DFT results

* rhombohedral Ti5Ga2C3 in R-3m: r2SCAN, from the optical spectrum intraband plasma frequency 3.58 eV
* cubic Zr3Pt in Pm-3n, wavelength: 633, thickness: 10: r2SCAN, from the optical spectrum intraband plasma frequency 4.09 eV
* tetragonal NaLiIn5 in P4/mmm: r2SCAN, from the optical spectrum intraband plasma frequency 7.18 eV
* rhombohedral Ba2C6As in R-3m: r2SCAN+rVV10, from the optical spectrum intraband plasma frequency 3.69 eV
* PdAsSe in P213: r2SCAN, from the optical spectrum intraband plasma frequency 3.56 eV
* rhombohedral Rb3C6H2 in R-3m: r2SCAN+rVV10, from the optical spectrum intraband plasma frequency 3.30 eV
* orthorhombic LuPtZn in Pnma: r2SCAN+rVV10, from the optical spectrum intraband plasma frequency 4.37 eV
* tetragonal Ca2HgAl in P4/mmm: r2SCAN, from the optical spectrum intraband plasma frequency 5.12 eV
* tetragonal SrBiI in P4/nmm: r2SCAN, from the optical spectrum intraband plasma frequency 5.06 eV
* cubic Ba2BiSnO6 in Fm-3m: r2SCAN, from the optical spectrum intraband plasma frequency 2.89 eV
* tetragonal SrSnGe2 in P4/mmm, wavelength: 532, thickness: 10: PBEsol, from the optical spectrum intraband plasma frequency 6.06 eV
* anti-CdI2-type Ti2O in P-3m1: r2SCAN+rVV10, from the optical spectrum intraband plasma frequency 3.83 eV
* TiSe in P63/mmc, wavelength: 633, thickness: 200: PBEsol, from the optical spectrum intraband plasma frequency 2.85 eV
* Heusler ScNi2Sn in Fm-3m: r2SCAN, from the optical spectrum intraband plasma frequency 4.01 eV
* orthorhombic Li2Mg4Ag2Si3 in Immm: r2SCAN, from the optical spectrum intraband plasma frequency 1.57 eV
* cubic Ca2PtIn in Fm-3m: r2SCAN, from the optical spectrum intraband plasma frequency 6.90 eV
* tetragonal Lu2Rh in I4/mmm: r2SCAN, from the optical spectrum intraband plasma frequency 4.63 eV
* hexagonal Ba2Pt9B6 in P6/mmm: r2SCAN, from the optical spectrum intraband plasma frequency 4.26 eV
* orthorhombic CaSn4 in Cmmm: r2SCAN, from the optical spectrum intraband plasma frequency 5.71 eV
* SrNiCuSi in R3m, wavelength: 633, thickness: 10: PBEsol, from the optical spectrum intraband plasma frequency 5.05 eV
* tetragonal ThCoIn5 in P4/mmm: r2SCAN, from the optical spectrum intraband plasma frequency 3.60 eV
* hexagonal Sc2InC in P63/mmc: r2SCAN+rVV10, from the optical spectrum intraband plasma frequency 4.12 eV
* Nb2CSb in P63/mmc, wavelength: 633, thickness: 10: r2SCAN, from the optical spectrum intraband plasma frequency 4.88 eV
* cubic BaSbO3 in Pm-3m: r2SCAN, from the optical spectrum intraband plasma frequency 4.19 eV